Crystal, Space group, Functional, Result
Zr6Co2Al, #71, r²SCAN, PDOS(EF) of zirconium 4d orbitals per eV per atom of Zr 0.95; PDOS(EF) of cobalt 3d orbitals per eV per atom of Co 0.52; PDOS(EF) of aluminum 3p orbitals per eV per atom of Al 0.21
MgHf4GaC2, #187, r²SCAN, PDOS(EF) of hafnium 5d orbitals per eV per atom of Hf 0.57; PDOS(EF) of gallium 4s orbitals per eV per atom of Ga 0.025; PDOS(EF) of gallium 4p orbitals per eV per atom of Ga 0.19; PDOS(EF) of carbon 2p orbitals per eV per atom of C 0.070
Sr2Pt4Ga3Sn, #115, r²SCAN, PDOS(EF) of strontium 4d orbitals per eV per atom of Sr 0.37; PDOS(EF) of platinum 5d orbitals per eV per atom of Pt 0.32; PDOS(EF) of gallium 4s orbitals per eV per atom of Ga 0.083; PDOS(EF) of gallium 4p orbitals per eV per atom of Ga 0.39; PDOS(EF) of tin 5s orbitals per eV per atom of Sn 0.037; PDOS(EF) of tin 5p orbitals per eV per atom of Sn 0.57
MnCoPtGa, #216, r²SCAN, PDOS(EF) of manganese 3d orbitals per eV per atom of Mn 0.25; PDOS(EF) of cobalt 3d orbitals per eV per atom of Co 0.25; PDOS(EF) of platinum 5d orbitals per eV per atom of Pt 0.14; PDOS(EF) of gallium 4s orbitals per eV per atom of Ga 0.033; PDOS(EF) of gallium 4p orbitals per eV per atom of Ga 0.19
Zr2(PO4)3, #60, r²SCAN, PDOS(EF) of zirconium 4d orbitals per eV per atom of Zr 0.017; PDOS(EF) of phosphorus 3p orbitals per eV per atom of P 0.003; PDOS(EF) of oxygen 2p orbitals per eV per atom of O 0.61
BaSr2Au2, #11, r²SCAN, PDOS(EF) of barium 5d orbitals per eV per atom of Ba 0.83; PDOS(EF) of strontium 4d orbitals per eV per atom of Sr 0.68; PDOS(EF) of gold 5d orbitals per eV per atom of Au 0.029
UTaN2, #62, r²SCAN, PDOS(EF) of uranium 6d orbitals per eV per atom of U 0.13; PDOS(EF) of uranium 5f orbitals per eV per atom of U 1.10; PDOS(EF) of tantalum 5d orbitals per eV per atom of Ta 0.33; PDOS(EF) of nitrogen 2p orbitals per eV per atom of N 0.054
Ra2Cu2AmNbO8, #123, r2SCAN+U, PDOS(EF) of radium 6d orbitals per eV per atom of Ra 0.002; PDOS(EF) of copper 3d orbitals per eV per atom of Cu 0.088; PDOS(EF) of americium 6d orbitals per eV per atom of Am 0.005; PDOS(EF) of americium 5f orbitals per eV per atom of Am 1.14; PDOS(EF) of niobium 4d orbitals per eV per atom of Nb 0.00; PDOS(EF) of oxygen 2p orbitals per eV per atom of O 0.029
La2NiGe3, #69, r²SCAN, PDOS(EF) of lanthanum 5d orbitals per eV per atom of La 0.82; PDOS(EF) of lanthanum 4f orbitals per eV per atom of La 0.069; PDOS(EF) of nickel 3d orbitals per eV per atom of Ni 0.58; PDOS(EF) of germanium 4s orbitals per eV per atom of Ge 0.008; PDOS(EF) of germanium 4p orbitals per eV per atom of Ge 0.20
Ni3Sb2S2, #199, r²SCAN, PDOS(EF) of nickel 3d orbitals per eV per atom of Ni 0.26; PDOS(EF) of antimony 5s orbitals per eV per atom of Sb 0.045; PDOS(EF) of antimony 5p orbitals per eV per atom of Sb 0.28; PDOS(EF) of sulfur 3p orbitals per eV per atom of S 0.16
Nb2Rh5Pt5, #12, r²SCAN, PDOS(EF) of niobium 4d orbitals per eV per atom of Nb 0.40; PDOS(EF) of rhodium 4d orbitals per eV per atom of Rh 1.14; PDOS(EF) of platinum 5d orbitals per eV per atom of Pt 0.59
Eu3Au, #62, r²SCAN, PDOS(EF) of europium 5d orbitals per eV per atom of Eu 0.89; PDOS(EF) of europium 4f orbitals per eV per atom of Eu 0.28; PDOS(EF) of gold 5d orbitals per eV per atom of Au 0.058
Ta2ZnGa2Al3, #115, r²SCAN, PDOS(EF) of tantalum 5d orbitals per eV per atom of Ta 0.68; PDOS(EF) of zinc 3d orbitals per eV per atom of Zn 0.013; PDOS(EF) of gallium 4s orbitals per eV per atom of Ga 0.005; PDOS(EF) of gallium 4p orbitals per eV per atom of Ga 0.10; PDOS(EF) of aluminum 3p orbitals per eV per atom of Al 0.049
Ta3Ru4, #62, r²SCAN, PDOS(EF) of tantalum 5d orbitals per eV per atom of Ta 0.36; PDOS(EF) of ruthenium 4d orbitals per eV per atom of Ru 0.58
CaAuZn3, #63, r²SCAN, PDOS(EF) of calcium 3d orbitals per eV per atom of Ca 0.60; PDOS(EF) of gold 5d orbitals per eV per atom of Au 0.061; PDOS(EF) of zinc 3d orbitals per eV per atom of Zn 0.007
La8Zn2Al, #12, r²SCAN, PDOS(EF) of lanthanum 5d orbitals per eV per atom of La 0.95; PDOS(EF) of lanthanum 4f orbitals per eV per atom of La 0.12; PDOS(EF) of zinc 3d orbitals per eV per atom of Zn 0.011; PDOS(EF) of aluminum 3p orbitals per eV per atom of Al 0.51
Pt5GaP, #123, r²SCAN, PDOS(EF) of platinum 5d orbitals per eV per atom of Pt 0.14; PDOS(EF) of gallium 4s orbitals per eV per atom of Ga 0.033; PDOS(EF) of gallium 4p orbitals per eV per atom of Ga 0.092; PDOS(EF) of phosphorus 3p orbitals per eV per atom of P 0.060
La2Ru2In, #71, r²SCAN, PDOS(EF) of lanthanum 5d orbitals per eV per atom of La 0.60; PDOS(EF) of lanthanum 4f orbitals per eV per atom of La 0.074; PDOS(EF) of ruthenium 4d orbitals per eV per atom of Ru 1.02; PDOS(EF) of indium 5s orbitals per eV per atom of In 0.033; PDOS(EF) of indium 5p orbitals per eV per atom of In 0.51
Sc6MnNi5, #51, r²SCAN, PDOS(EF) of scandium 3d orbitals per eV per atom of Sc 0.54; PDOS(EF) of manganese 3d orbitals per eV per atom of Mn 0.42; PDOS(EF) of nickel 3d orbitals per eV per atom of Ni 0.41
CrPd6Au5, #10, r²SCAN, PDOS(EF) of chromium 3d orbitals per eV per atom of Cr 1.89; PDOS(EF) of palladium 4d orbitals per eV per atom of Pd 0.76; PDOS(EF) of gold 5d orbitals per eV per atom of Au 0.18
SrAu5Ga, #119, r²SCAN, PDOS(EF) of strontium 4d orbitals per eV per atom of Sr 0.48; PDOS(EF) of gold 5d orbitals per eV per atom of Au 0.078; PDOS(EF) of gallium 4s orbitals per eV per atom of Ga 0.11; PDOS(EF) of gallium 4p orbitals per eV per atom of Ga 0.40
Hf3Ge2, #127, r²SCAN, PDOS(EF) of hafnium 5d orbitals per eV per atom of Hf 0.86; PDOS(EF) of germanium 4s orbitals per eV per atom of Ge 0.008; PDOS(EF) of germanium 4p orbitals per eV per atom of Ge 0.12
Mn12O7F17, P1, r2SCAN+U, PDOS(EF) of manganese 3d orbitals per eV per atom of Mn 0.24; PDOS(EF) of oxygen 2p orbitals per eV per atom of O 0.21; PDOS(EF) of fluorine 2p orbitals per eV per atom of F 0.037
Fe3Si, Pm-3n, r²SCAN, PDOS(EF) of iron 3d orbitals per eV per atom of Fe 0.38; PDOS(EF) of silicon 3p orbitals per eV per atom of Si 0.24